DFT-r2SCAN predicts that orthorhombic CrMnP₂ (Pmn2₁, No. 31) has a DOS at the Fermi level of 0.25 per eV per atom.

DFT-r2SCAN gives monoclinic VFe₃As₄ (Pm, No. 6) a DOS at the Fermi level of 0.15 per eV per atom.

DFT-r2SCAN predicts that hexagonal Ba₂Ca₃Al₃Ge₄ (P-62m, No. 189) has a DOS at the Fermi level of 0.66 per eV per atom.

DFT-r2SCAN gives tetragonal Sr₂Pd₅Cu₂Sb (P4/mbm, No. 127) a DOS at the Fermi level of 0.19 per eV per atom.

DFT-r2SCAN predicts that Ni6Pt5 (P1) has a DOS at the Fermi level of 0.73 per eV per atom.

DFT-r2SCAN predicts that orthorhombic BaSc₄S₆ (Cmcm, No. 63) has a DOS at the Fermi level of 0.43 per eV per atom.

DFT-r2SCAN gives BaRhZn2 (Cmcm) a DOS at the Fermi level of 0.63 per eV per atom.

r²SCAN+U gives cubic Ba₂NpRuO₆ (Fm-3m, No. 225) a DOS at the Fermi level of 0.21 per eV per atom.